Computed values

* CuCPS (Cm): DFT (r2SCAN) unit cell volume (32 atoms) 616.7 Å³
* Hf2ZrC3 (P-3m1): DFT (r2SCAN) unit cell volume 76.10 Å³, number of atoms in the cell 6
* LiLaTi2O6 (Amm2): SevenNet-0 (machine-learned potential) conventional cell volume 240.5 Å³, number of formula units Z 2
* Ba3Er2P4S16 (Pbcn): HSEsol volume of the conventional unit cell (100 atoms) 2418 Å³
* BeAg2GeO4 (I-4): DFT (PBEsol) volume of the conventional unit cell 186.4 Å³, number of formula units Z 2
* Pd2ZrGa (Fm-3m): DFT (r2SCAN) unit-cell volume (16 atoms) 264.5 Å³
* Co3Ni (P-6m2): DFT (PBEsol) volume of the conventional unit cell (Z = 1) 41.79 Å³
* In7N2P4As (R3m): DFT (PBEsol) cell volume (hexagonal axes, 42 atoms) 955.7 Å³